Computed values

Calculations on the 193Ir Mössbauer spectrum of NiIr4In5 (space group P4/mmm) with DFT (r2SCAN) yield an average isomer shift relative to Ir metal of -1.40 mm/s.
With DFT (r2SCAN), we obtain for the 193Ir Mössbauer spectrum of La2RhIr3P4 (space group P-4m2) an average isomer shift relative to Ir metal of 0.08 mm/s.
With DFT (r2SCAN), we obtain for the 193Ir Mössbauer spectrum of Sc6Ir5Cu (space group Immm) an average isomer shift relative to Ir metal of 1.42 mm/s.
Calculations on the 193Ir Mössbauer spectrum of TiIr6Zn5 (space group Cmmm) with DFT (r2SCAN) yield an average isomer shift relative to Ir metal of -0.75 mm/s.